Simulation summary

* MgGa2As2Se4 in R-3m, No. 166, start: HSE06: G0W0 from HSE06 with spin-orbit coupling margin of the class by G0W0 0.91 eV, inversion energy by G0W0 (negative if inverted) 0.91 eV